Simulation summary

compound; symmetry; system; method; remark; result
Mg2Zr5O12; P-1; -; r2SCAN; -; "ν of the strongest IR band 419 1/cm; absolute infrared intensity of the most intense band 2221 km/mol; total IR intensity 20967 km/mol; highest polar longitudinal optical phonon frequency 761 1/cm"
orthorhombic Ba2Au4ZnGaIn2; C222; (001) plane strained biaxially by +2%, remaining dimensions unchanged; MACE-MPA-0 (machine-learned potential); -; "elastic strain energy 6.305 meV per atom; half-trace of the in-plane stress tensor (compression negative) 1.874 GPa"
rhombohedral Bi6WO12; R-3; V_O, 18f site at (0.04, 0.2, 0.39), most favorable growth conditions for the defect; r²SCAN+rVV10 with HSE06 band edges; further charges may be stable; midgap formation energy 0.51 eV
orthorhombic Sc3InO; Cmcm; -; r2SCAN; -; maximum ρλ over the transport axes 58.1 ×10⁻¹⁶ Ω m²